With PBEsol, we obtain for TiAs (space group P6_3/mmc, no. 194) a modulus of rigidity of 78 GPa and a Young's modulus (Y) of 196 GPa. Calculations on C4H6N8S2 (space group P21/c) with r²SCAN+rVV10 yield an average volume of carbon atoms by Bader partitioning of 8.3 Å³, an average volume of hydrogen atoms by Bader partitioning of 6.0 Å³, an average volume of nitrogen atoms by Bader partitioning of 12.4 Å³ and an average volume of sulfur atoms by Bader partitioning of 24.3 Å³. Calculations on CoCuF4 (space group Cmmm, no. 65) (1/1 SL) with LDA (remark: doubtful: the run may have ended in a false, metastable or unconverged electronic or spin state) yield an electronic density of states near the Fermi level (within about 0.4 eV) of 1.000 states/eV per atom, a spin polarization near the Fermi level of -45.17 % and a largest single-site spin moment (m_max) of 2.664 μ_B. With r²SCAN+rVV10 shifted to the HSE06 gap, we obtain for C32H30Ag2N4O8 (space group P-1) a principal refractive index at 589 nm (36° from a) of 1.72, a 589 nm refractive index along an indicatrix axis inclined at 54° to b of 1.83 and a refractive index at 4° from [001] at a wavelength of 589 nm of 2.18. Calculations on the AgInS2 (10-14) surface (space group R-3m, no. 166) (AgInS2-terminated, with AgInS2 beneath, from the bulk band edges) with HSE06 yield a surface IP of 5.57 eV. With r2SCAN, we obtain for the (103) surface of EuCr2As2 (space group I4/mmm) (ending in Cr over As) a specific surface energy of 0.78 J m-2. Calculations on Ti8C3As2N3 (space group P-3m1, no. 164) with r2SCAN (remark: metallic, and in good metals electrons carry most of the heat) yield a Pugh's ductility index (B/G) of 1.60, a longitudinal sound velocity of 8.58 km/s, a transverse sound velocity of 5.01 km/s, a vm of 5.56 km/s, a ΘD of 736 K and a κL,min of 2.0 W/(m·K). Calculations on Mn5Ni6Al (space group Immm, no. 71) with TM (remark: doubtful: it includes the strain energy of another functional's geometry) yield a formation enthalpy of -0.18 eV/atom.